Simulation summary

According to r2SCAN with HSE06 band edges, sulfur incorporated on the arsenic sublattice in löllingite (iron diarsenide) (in the growth regime where the defect forms most readily) (remark: further charges may be stable) has a formation energy in the +1 charge state with the Fermi level at the valence band maximum of -0.35 eV.

At the r2SCAN with HSE06 band edges level, carbon incorporated on the oxygen sublattice in scandium tellurate (space group P42/mnm, tetragonal) (Wyckoff position 4f (0.29, 0.29, 0), growth conditions most favorable for the defect) (remark: further charges may be stable) shows a formation energy in the 0 charge state with the Fermi level at the valence band maximum of 7.71 eV and a formation energy in the -1 charge state with the Fermi level at the valence band maximum of 10.01 eV.

At the r2SCAN+rVV10 with HSE06 band edges level, lithium incorporated on the cadmium sublattice in ordered Hg0.5Cd0.5Te (space group P3m1, trigonal) (in the growth regime where the defect forms most readily) shows a formation energy in the +1 charge state with the Fermi level at the valence band maximum of 1.38 eV, a formation energy in the 0 charge state with the Fermi level at the valence band maximum of 0.60 eV and a formation energy in the -1 charge state with the Fermi level at the valence band maximum of 0.64 eV.

According to r2SCAN with HSE06 band edges, sulfur incorporated on the nitrogen sublattice in orthorhombic calcium silicon nitride (Wyckoff 8c, x = 0.15, y = 0.72, z = 0.04, in the chemical potential limit that most favors the defect) has a formation energy in the +1 charge state with the Fermi level at the valence band maximum of 0.44 eV and a formation energy in the -1 charge state with the Fermi level at the valence band maximum of 8.38 eV.

At the r2SCAN with HSE06 band edges level, N on O's site in PdTiO4 (space group I41md) (site 8b at 0 0.31 0.99, in equilibrium with the phases into which the crystal would decompose) shows a formation energy in the +1 charge state with the Fermi level at the valence band maximum of 3.38 eV, a formation energy in the 0 charge state with the Fermi level at the valence band maximum of 4.01 eV and a formation energy in the -1 charge state with the Fermi level at the valence band maximum of 6.12 eV.

According to r2SCAN with HSE06 band edges, fluorine incorporated on the oxygen sublattice in OII-hafnium dioxide (Wyckoff 4c, x = 0.48, y = 0.25, z = 0.84, in the chemical potential limit that most favors the defect) (remark: further charges may be stable) has a formation energy in the +1 charge state with the Fermi level at the valence band maximum of -4.02 eV.

According to r2SCAN with HSE06 band edges, Ag vacancy in Rb2Ag4S3 (space group C2/m) (site 4i at 0.49 0 0.63, in the growth that favours it most) has a formation energy in the 0 charge state with the Fermi level at the valence band maximum of 0.46 eV and a formation energy in the -1 charge state with the Fermi level at the valence band maximum of 0.49 eV.

At the r2SCAN with HSE06 band edges level, Se on Si's site in Ga2SiSe (space group I-42d) (in the growth that favours it most) (remark: further charges may be stable) shows a formation energy in the +2 charge state with the Fermi level at the valence band maximum of -0.67 eV and a formation energy in the 0 charge state with the Fermi level at the valence band maximum of 2.24 eV.

At the r2SCAN with HSE06 band edges level, N on O's site in Li2CaGeO4 (space group I-42m) (in the growth that favours it most) shows a formation energy in the +1 charge state with the Fermi level at the valence band maximum of 1.40 eV, a formation energy in the 0 charge state with the Fermi level at the valence band maximum of 2.85 eV and a formation energy in the -1 charge state with the Fermi level at the valence band maximum of 5.68 eV.

According to r2SCAN with HSE06 band edges, germanium incorporated on the arsenic sublattice in β-LiAsSe2 (in the growth regime where the defect forms most readily) has a formation energy in the +1 charge state with the Fermi level at the valence band maximum of 0.41 eV, a formation energy in the 0 charge state with the Fermi level at the valence band maximum of 1.09 eV and a formation energy in the -1 charge state with the Fermi level at the valence band maximum of 1.49 eV.

According to r2SCAN+rVV10 with HSE06 band edges, a vacant tellurium site in InAlTe3 (indium aluminum telluride) (space group Cc, monoclinic) (Wyck. 4a, frac. coords. 0.39 0.43 0.65, most defect-favoring growth limit) (remark: further charges may be stable) has a formation energy in the +2 charge state with the Fermi level at the valence band maximum of 1.25 eV, a formation energy in the +1 charge state with the Fermi level at the valence band maximum of 1.94 eV, a formation energy in the 0 charge state with the Fermi level at the valence band maximum of 1.07 eV, a formation energy in the -1 charge state with the Fermi level at the valence band maximum of 2.45 eV and a formation energy in the -2 charge state with the Fermi level at the valence band maximum of 4.08 eV.

According to r2SCAN+rVV10 with HSE06 band edges, Cd vacancy in Cd4TeSeS2 (space group I-42m) (in the growth that favours it most) has a formation energy in the -2 charge state with the Fermi level at the valence band maximum of 3.73 eV.

At the r2SCAN+rVV10 with HSE06 band edges level, a vacant tellurium site in ordered Hg0.25Cd0.75Te (space group P-43m, cubic) (in the growth regime where the defect forms most readily) (remark: further charges may be stable) shows a formation energy in the +2 charge state with the Fermi level at the valence band maximum of 0.87 eV, a formation energy in the +1 charge state with the Fermi level at the valence band maximum of 1.96 eV and a formation energy in the 0 charge state with the Fermi level at the valence band maximum of 1.86 eV.

According to r2SCAN with HSE06 band edges, germanium on the calcium site in triclinic CaGe2O5 (in the growth regime where the defect forms most readily) (remark: further charges may be stable) has a formation energy in the +2 charge state with the Fermi level at the valence band maximum of -2.72 eV, a formation energy in the +1 charge state with the Fermi level at the valence band maximum of -0.62 eV and a formation energy in the 0 charge state with the Fermi level at the valence band maximum of 1.19 eV.

According to r2SCAN with HSE06 band edges, Cs vacancy in Cs2I4O11 (space group P21/c) (site 4e at 0.12 0.25 0.06, in equilibrium with the phases into which the crystal would decompose) has a formation energy in the -1 charge state with the Fermi level at the valence band maximum of 2.48 eV.

According to r2SCAN with HSE06 band edges, carbon incorporated on the nitrogen sublattice in Mg2GaPN4 (space group Pmn21, orthorhombic) (Wyckoff site 4b, x = 0.22, y = 0.81, z = 0.09, growth conditions minimizing the defect formation energy) has a formation energy in the 0 charge state with the Fermi level at the valence band maximum of 2.32 eV and a formation energy in the -1 charge state with the Fermi level at the valence band maximum of 4.17 eV.

According to r2SCAN with HSE06 band edges, N on O's site in YSc3O6 (space group P21/m) (site 2e at 0.92 0.25 0.59, in the growth that favours it most) has a formation energy in the +3 charge state with the Fermi level at the valence band maximum of -0.79 eV, a formation energy in the +2 charge state with the Fermi level at the valence band maximum of -0.49 eV, a formation energy in the 0 charge state with the Fermi level at the valence band maximum of 2.07 eV and a formation energy in the -1 charge state with the Fermi level at the valence band maximum of 3.93 eV.

At the r2SCAN with HSE06 band edges level, interstitial hydrogen in InTa(PO4)2(SO4) (space group Cc, monoclinic) (in the growth regime where the defect forms most readily) shows a formation energy in the +1 charge state with the Fermi level at the valence band maximum of -2.44 eV, a formation energy in the 0 charge state with the Fermi level at the valence band maximum of 1.25 eV and a formation energy in the -1 charge state with the Fermi level at the valence band maximum of 5.98 eV.

At the r2SCAN with HSE06 band edges level, magnesium incorporated on the copper sublattice in La3CuSiS7 (space group P63, hexagonal) (in the growth regime where the defect forms most readily) shows a formation energy in the +1 charge state with the Fermi level at the valence band maximum of -1.11 eV and a formation energy in the 0 charge state with the Fermi level at the valence band maximum of 1.50 eV.

According to r2SCAN with HSE06 band edges, Cl on O's site in Pb2ZrTiO6 (space group R3m) (site 9b at 0.17 0.83 0.29, in the growth that favours it most) (remark: further charges may be stable) has a formation energy in the +1 charge state with the Fermi level at the valence band maximum of 0.09 eV.

At the r2SCAN with HSE06 band edges level, Hf vacancy in Hf2RhIrAs2 (space group Pm) (site 1a at 0 0 0, in the growth that favours it most) shows a formation energy in the +1 charge state with the Fermi level at the valence band maximum of 2.15 eV, a formation energy in the 0 charge state with the Fermi level at the valence band maximum of 2.48 eV, a formation energy in the -1 charge state with the Fermi level at the valence band maximum of 2.95 eV, a formation energy in the -2 charge state with the Fermi level at the valence band maximum of 3.58 eV, a formation energy in the -3 charge state with the Fermi level at the valence band maximum of 4.37 eV and a formation energy in the -4 charge state with the Fermi level at the valence band maximum of 5.22 eV.

At the r2SCAN with HSE06 band edges level, indium incorporated on the tin sublattice in Sr-Sn compound Sr2Sn (space group Pnma, orthorhombic) (in the growth regime where the defect forms most readily) shows a formation energy in the +1 charge state with the Fermi level at the valence band maximum of 0.24 eV, a formation energy in the 0 charge state with the Fermi level at the valence band maximum of 0.15 eV and a formation energy in the -1 charge state with the Fermi level at the valence band maximum of 0.52 eV.

According to r2SCAN with HSE06 band edges, interstitial hydrogen in In6WO12 (indium tungsten oxide) (space group R-3, rhombohedral) (in the growth regime where the defect forms most readily) (remark: further charges may be stable) has a formation energy in the +1 charge state with the Fermi level at the valence band maximum of -2.25 eV, a formation energy in the 0 charge state with the Fermi level at the valence band maximum of 1.28 eV and a formation energy in the -1 charge state with the Fermi level at the valence band maximum of 5.54 eV.

According to r2SCAN with HSE06 band edges, aluminum incorporated on the hafnium sublattice in hafnium(IV) nitride (space group C2/m, monoclinic) (4i site at (0.23, 0, 0.73), under the growth conditions most favorable for the defect) has a formation energy in the +3 charge state with the Fermi level at the valence band maximum of 1.56 eV, a formation energy in the +2 charge state with the Fermi level at the valence band maximum of 2.49 eV, a formation energy in the +1 charge state with the Fermi level at the valence band maximum of 3.37 eV and a formation energy in the -1 charge state with the Fermi level at the valence band maximum of 3.88 eV.